Calculated properties

When Sr$_{4}$ZnSn (P$\bar{1}$) is calculated with r2SCAN, the calculated band gap is 0.00 eV.
When a (100) film of RuCuAl4 (about 12 Å thick, with In for the outermost Al) is calculated with HSE06, the calculated band gap is 0.00 eV.
When Ca$_{5}$In$_{2}$P$_{6}$ (Pbam) is calculated with HSE06, the calculated band gap is 1.18 eV.
We ran rSCAN on Ti$_{2}$BN (Cmcm) and found that its calculated band gap is 0.00 eV.
When K$_{3}$MgCl$_{5}$ (I4/mcm) is calculated with HSE06, the calculated band gap is 5.80 eV.
When MnAl2Sb2Te (P3m1) is calculated with HSE06, the calculated band gap is 1.28 eV.
When CeHg$_{2}$Co$_{3}$F$_{12}$ (C2/m) is calculated with r2SCAN+U, the calculated band gap is 0.46 eV.
When monoclinic SiP$_{2}$O$_{7}$ (P2$_{1}$/c) is calculated with HSE06, the calculated band gap is 8.33 eV.